Crystal, Symmetry, Functional, Result
As8Te3, #166, r²SCAN+rVV10, conventional cell volume (hexagonal axes) 806.9 Å³; number of atoms in the cell 33; volume per atom 24.45 Å³
Al4Ba2CuPt, #38, HSE06, cell volume (16 atoms) 387.2 Å³
V3W5, R-3m, r2SCAN, cell volume V (hexagonal axes) 356.9 Å³; number of atoms in the cell 24; volume per atom 14.87 Å³
AuCRhSr2, #123, HSE06, unit-cell volume (Z = 1) 115.9 Å³
Ba6F3NP2, #12, r²SCAN+rVV10, unit-cell volume 665.8 Å³; number of formula units Z 2
CoTi2, #139, PET-OMat-S (machine-learned potential), conventional cell volume (6 atoms) 85.68 Å³
B4Ni2Ti, #71, r2SCAN, cell volume V 114.7 Å³; number of formula units Z 2
NaBe4P3, Cmcm, r²SCAN+rVV10, unit-cell volume 439.4 Å³; number of atoms in the cell 32; volume per atom 13.73 Å³
ZrO2, Pbcn, PET-OMat-S (machine-learned potential), unit-cell volume (12 atoms) 152.9 Å³
Ga5InN6, #156, PET-OMAD-S (machine-learned potential), volume of the unit cell 144.5 Å³; number of formula units Z 1
Ca12As6N, R-3, r²SCAN+rVV10, "unit cell volume (hexagonal axes, Z = 3) 1607 Å³"
CuO2Pb, #51, r2SCAN, cell volume (Z = 2) 122.5 Å³
COTl2, #156, PBEsol, cell volume 72.91 Å³; number of atoms in the cell 4
B2Ce2PdRh5, #139, PBEsol, conventional cell volume (20 atoms) 296.2 Å³
C2LiMo, #166, r2SCAN, unit cell volume (hexagonal axes) 126.7 Å³; number of atoms in the cell 12
monocalcium ferrite (CaFe2O4), #227, r2SCAN, volume of the conventional unit cell 677.6 Å³; number of formula units Z 8
NbV2Ga3, C2/m, r2SCAN, volume of the conventional unit cell 175.5 Å³; number of formula units Z 2
Ga2Pt2SrY, #164, r²SCAN+SOC, conventional cell volume 131.7 Å³; number of atoms in the cell 6; volume per atom 21.94 Å³
Ca5In2, #166, r2SCAN, "volume of the conventional unit cell (hexagonal axes, Z = 3) 702.9 Å³; volume per atom 33.47 Å³"
PtPd2, P-3m1, SCAN, unit cell volume 44.17 Å³; number of atoms in the cell 3
AgCu2I4, P-42m, r2SCAN, unit cell volume 227.3 Å³; number of atoms in the cell 7
CaCu5, #191, PBEsol, unit cell volume (Z = 1) 86.92 Å³
Ga2Y, #191, PBEsol, volume of the conventional unit cell 60.60 Å³; number of formula units Z 1
Cs2SnSeS2, C2/m, r²SCAN+rVV10, unit-cell volume 881.5 Å³; number of atoms in the cell 24; volume per atom 36.73 Å³